Simulation summary

Calculations on tetragonal BeAgAuGeO4 (space group I-4, #82) with LDA (remark: doubtful: it includes the strain energy of another functional's geometry) yield an enthalpy of mixing ΔH_mix from the I-4 end members BeAg2GeO4 and BeAu2GeO4 of -3.3 meV atom⁻¹.